DFT results

| Crystal | Symmetry | Theory | Result | expt. |
|---|---|---|---|---|
| bixbyite Al₂O₃ | - | r²SCAN | distance to the convex hull 40 meV per atom; atomization energy per atom 6.41 eV atom⁻¹; theoretical density 3.86 g/cm3 | Al2O3 (phase not stated): cohesive energy 6.386 eV per atom (heats of formation), density 3.99 g/cm³ (theoretical density) |
| Mg₃(OH)₂F₄ | Pnnm | r²SCAN | distance to the convex hull 0.0 meV per atom; atomization energy per atom 4.68 eV atom⁻¹; theoretical density 2.92 g/cm3 | - |
| LiCrO₂ | Fd-3m | r²SCAN+U | distance to the convex hull 0.0 meV per atom; theoretical density 4.34 g/cm3 | - |
| SrPb₅Te₆ | C2/m | r²SCAN+rVV10 | distance to the convex hull 11 meV per atom; atomization energy per atom 3.44 eV atom⁻¹; theoretical density 7.52 g/cm3; formation energy per atom including spin-orbit coupling -0.657 eV atom⁻¹ | - |
| C₄H₄N₆O₅ | P2₁/c | r²SCAN+rVV10 | distance to the convex hull 535 meV per atom; atomization energy per atom 4.56 eV atom⁻¹; theoretical density 2.03 g/cm3 | - |
| KNa₂CuF₈ | P-1 | r²SCAN | distance to the convex hull 46 meV per atom; atomization energy per atom 3.26 eV atom⁻¹; theoretical density 3.19 g/cm3 | - |
| NpPuO₅ | C2/c | r²SCAN+U | distance to the convex hull 66 meV per atom; theoretical density 8.27 g/cm3 | - |
| Cu₂Al₂SeS₃ | C2 | r²SCAN | distance to the convex hull 5 meV per atom; atomization energy per atom 4.21 eV atom⁻¹; theoretical density 3.87 g/cm3 | - |
| Fr₄HgSb₂ | R-3m | r²SCAN+rVV10 | distance to the convex hull 0.0 meV per atom; theoretical density 5.72 g/cm3; formation energy per atom including spin-orbit coupling -0.555 eV atom⁻¹ | - |
| LiCaRhF6 | P-31c | r²SCAN | distance to the convex hull 0.0 meV per atom; atomization energy per atom 4.54 eV atom⁻¹; theoretical density 3.87 g/cm3 | - |
| C40H28N2NiO6 | P-1 | r²SCAN+rVV10 | distance to the convex hull 211 meV per atom; atomization energy per atom 5.38 eV atom⁻¹; theoretical density 1.58 g/cm3 | - |
| CaCrO3 | P-1 | r²SCAN+U | distance to the convex hull 56 meV per atom; theoretical density 4.44 g/cm3 | - |
| Ba2V3HP6O22 | P-1 | r²SCAN+U | distance to the convex hull 0.0 meV per atom; theoretical density 3.68 g/cm3 | - |
| C11H17ClO3Pd | P-1 | r²SCAN+rVV10 | distance to the convex hull 153 meV per atom; atomization energy per atom 4.50 eV atom⁻¹; theoretical density 1.81 g/cm3 | - |
| KBaYB₆O₁₂ | R3 | r²SCAN | distance to the convex hull 17 meV per atom; atomization energy per atom 6.60 eV atom⁻¹; theoretical density 3.31 g/cm3 | - |
| C7H10O5 | P21 | r²SCAN+rVV10 | distance to the convex hull 227 meV per atom; atomization energy per atom 4.66 eV atom⁻¹; theoretical density 1.65 g/cm3 | - |
| TlCu(CO₃)(OH) | P6₃/m | r²SCAN+rVV10 | distance to the convex hull 14 meV per atom; atomization energy per atom 4.63 eV atom⁻¹; theoretical density 5.64 g/cm3; formation energy per atom including spin-orbit coupling -1.120 eV atom⁻¹ | - |
| BaCu2F8 | I-4 | r²SCAN | distance to the convex hull 63 meV per atom; atomization energy per atom 3.86 eV atom⁻¹; theoretical density 4.36 g/cm3 | - |
| K₄HF₃ | Pm-3m | r²SCAN | distance to the convex hull 6 meV per atom; atomization energy per atom 3.31 eV atom⁻¹; theoretical density 2.29 g/cm3 | - |
| CsAg2CrCl8 | P-1 | r²SCAN+U+rVV10 | distance to the convex hull 58 meV per atom; theoretical density 3.55 g/cm3 | - |
| ZnNiPtO₄ | Imma | r²SCAN+U | distance to the convex hull 0.0 meV per atom; theoretical density 8.29 g/cm3; formation energy per atom including spin-orbit coupling -1.212 eV atom⁻¹ | - |
| Na2HgF6 | Pnnm | r²SCAN | distance to the convex hull 20 meV per atom; atomization energy per atom 2.79 eV atom⁻¹; theoretical density 4.20 g/cm3; formation energy per atom including spin-orbit coupling -1.925 eV atom⁻¹ | - |
| SrRhF₅ | P2₁/c | r²SCAN | distance to the convex hull 1 meV per atom; atomization energy per atom 4.53 eV atom⁻¹; theoretical density 5.01 g/cm3 | - |
| InGeIBr₄ | C2/m | r²SCAN+rVV10 | distance to the convex hull 99 meV per atom; atomization energy per atom 2.68 eV atom⁻¹; theoretical density 3.98 g/cm3; formation energy per atom including spin-orbit coupling -0.658 eV atom⁻¹ | - |
| LiMnO₄ | Cmcm | r²SCAN | distance to the convex hull 146 meV per atom; atomization energy per atom 4.20 eV atom⁻¹; theoretical density 2.93 g/cm3 | - |
| KNbCl₆ | C2/c | r²SCAN+rVV10 | distance to the convex hull 0.0 meV per atom; atomization energy per atom 3.74 eV atom⁻¹; theoretical density 2.77 g/cm3 | - |
| RaAlSi₅O₂N₇ | P1 | r²SCAN | distance to the convex hull 0.0 meV per atom; atomization energy per atom 6.00 eV atom⁻¹; theoretical density 4.42 g/cm3; formation energy per atom including spin-orbit coupling -1.772 eV atom⁻¹ | - |
| tetragonal NH₄I | - | r²SCAN+rVV10 | distance to the convex hull 0.0 meV per atom; atomization energy per atom 3.10 eV atom⁻¹; theoretical density 3.03 g/cm3; formation energy per atom including spin-orbit coupling -0.495 eV atom⁻¹ | NH4I (cubic, Fm-3m): formation enthalpy -202 kJ/mol (298 K); NH4I (rock-salt (B1), Fm-3m): density 2.515 g/cm³ |
| Bi(HSeO3)(SeO3) | Cmc21 | r²SCAN+rVV10 | distance to the convex hull 49 meV per atom; atomization energy per atom 3.74 eV atom⁻¹; theoretical density 4.69 g/cm3; formation energy per atom including spin-orbit coupling -0.950 eV atom⁻¹ | - |
| LiBiIn2Cl6 | P21/c | r²SCAN+rVV10 | distance to the convex hull 96 meV per atom; atomization energy per atom 3.04 eV atom⁻¹; theoretical density 4.08 g/cm3; formation energy per atom including spin-orbit coupling -1.260 eV atom⁻¹ | - |
| Y₈CoAl₃ | P6₃mc | r²SCAN | distance to the convex hull 0.0 meV per atom; atomization energy per atom 4.33 eV atom⁻¹; theoretical density 4.51 g/cm3 | - |
| Sr4Nb2O9 | P1 | r²SCAN | distance to the convex hull 37 meV per atom; atomization energy per atom 6.19 eV atom⁻¹; theoretical density 5.23 g/cm3 | - |